First-principles data

r2SCAN predicts that Li2Pb2CuB4O10 (C2/c) has a hydrostatic pressure coefficient of the energy gap of 1.2 meV/GPa, a theoretical volume deformation potential of the band gap a_V of -0.07 eV, a theoretical logarithmic volume derivative of the minimum direct bandgap of -0.22 eV, a volume scaling exponent of the magnetic moment of 0.05 and a hydrostatic bulk modulus of 58.1 GPa.
r²SCAN+rVV10 predicts that TlCuAsSe3 (P2_1/m) has an optical dielectric constant (real part, 633 nm) of 19 and an imaginary dielectric function ε_2(633 nm) of 11.
r2SCAN gives La2Rh3PdSb4 (P-4m2) an enthalpy of formation of -0.96 eV per atom.
PET-OMat-S (machine-learned potential) gives a neutral Zr antisite on the Hf site (ZrHf) (site 2 of 6) in Hf6ZrNbN8 (Cm) (48-atom supercell, referenced to the pure elements) a defect formation enthalpy ΔH_f of -0.10 eV.